Calculated properties

When cubic Hf2Co6B (Fm-3m) ((001)-plane biaxial strain: +0.75%) is calculated with SCAN, the magnetic moment per atom is 0.32 μB/atom.